{"formula": "wolframite-type TaScO4", "sg": "P2/c, #13", "xc": "HSE06", "calculated lowest direct bandgap [eV]": 5.81, "calculated SOC-corrected band gap [eV]": 5.80}
{"formula": "monoclinic WBaN3", "sg": "P21/c, #14", "xc": "HSE06", "calculated lowest direct bandgap [eV]": 2.35, "calculated SOC-corrected band gap [eV]": 2.21, "calculated Eg^dir (with SOC) [eV]": 2.24}
{"formula": "orthorhombic Sc2BaTe4", "sg": "Cmcm, #63", "xc": "HSE06", "calculated lowest direct bandgap [eV]": 1.25, "calculated SOC-corrected band gap [eV]": 0.47, "calculated Eg^dir (with SOC) [eV]": 1.09}
{"formula": "monoclinic MnPbRbBr5", "sg": "C2/c, #15", "xc": "HSE06", "calculated lowest direct bandgap [eV]": 4.11, "calculated SOC-corrected band gap [eV]": 3.39}
{"formula": "tetragonal SnSrTe2", "sg": "P4/mmm, #123", "xc": "HSE06", "calculated lowest direct bandgap [eV]": 0.77, "calculated SOC-corrected band gap [eV]": 0.52}
{"formula": "calomel (HgCl)", "xc": "HSE06", "calculated lowest direct bandgap [eV]": 4.34}
{"formula": "orthorhombic ZnGdCsTe3", "sg": "Cmcm, #63", "case": "on the r2SCAN+rVV10 structure", "xc": "HISS", "calculated lowest direct bandgap [eV]": 2.41, "expt.": "band gap 2.12 eV (orthorhombic, approximate)"}
{"formula": "Gd3Ga5O12", "sg": "P-3m1", "xc": "HSE06", "calculated lowest direct bandgap [eV]": 3.55, "expt.": "Gd3Ga5O12 (garnet, Ia-3d): band gap 5.7 eV (298 K)"}